First-principles data

| compound | space group | method | remark | result |
|---|---|---|---|---|
| MnZr4P6O24 | #148 | r2SCAN | - | density ρ 3.30 g/cm3; energy above the lowest-energy combination of other phases 3 meV/atom; atomization energy per atom 6.17 eV per atom |
| amorphous 61.3TiO2–17.2La2O3–16GeO2–5.5Ta2O5 (mol%) | - | r2SCAN+rVV10 | a learned potential made the glass | density ρ 5.175 g/cm3; modulus of elasticity 88.635 GPa; average cation coordination number 5.947; mean bond distance 2.135 Å; formation energy relative to the pure elements -3.238 eV per atom |
| amorphous 46Nb2O5–32.1ZrO2–14.6TiO2–7.3SiO2 (mol%) | - | r2SCAN+rVV10 | a learned potential made the glass | density ρ 4.370 g/cm3; modulus of elasticity 84.246 GPa; average cation coordination number 5.669; mean bond distance 1.981 Å; formation energy relative to the pure elements -3.053 eV per atom |
| SnZnRu4V2 | #123 | HSE06 | - | density ρ 10.34 g/cm3; energy above the lowest-energy combination of other phases -6 meV/atom |
| Co6FeZr2 | #12 | r2SCAN | - | density ρ 8.26 g/cm3 |
| Ga2Ti6C | #164 | r2SCAN | - | density ρ 5.37 g/cm3; energy above the lowest-energy combination of other phases 44 meV/atom; atomization energy per atom 5.13 eV per atom; total DOS at the Fermi energy 0.75 per eV per atom |
| amorphous 27.4Al2O3–36.9ZrO2–35.7HfO2 (mol%) | - | r2SCAN+rVV10 | a learned potential made the glass | density ρ 5.855 g/cm3; modulus of elasticity 148.579 GPa; average cation coordination number 5.638; mean bond distance 2.009 Å; formation energy relative to the pure elements -3.493 eV per atom |
| BiNb7 | #129 | r2SCAN | - | density ρ 9.01 g/cm3; energy above the lowest-energy combination of other phases 24 meV/atom; atomization energy per atom 5.92 eV per atom; total DOS at the Fermi energy 1.15 per eV per atom |
| Mg3FeLu4 | #123 | r2SCAN | - | density ρ 7.332 g/cm3; nearest-neighbor distance averaged over all atoms 3.101 Å; a-axis length 3.318 Å; lattice parameter c 17.05 Å; mean distance between the magnesium site and the 14 closest atoms 3.460 Å |
| Pt4BeS5 | #119 | r2SCAN | - | density ρ 8.85 g/cm3; energy above the lowest-energy combination of other phases 16 meV/atom; atomization energy per atom 4.79 eV per atom |
| SrY2Ir9 | R-3m | r2SCAN | - | density ρ 15.5 g/cm3 |
| Y2O2Te (yttrium oxytelluride) | #15 | r2SCAN | - | density ρ 5.77 g/cm3; atomization energy per atom 6.50 eV per atom |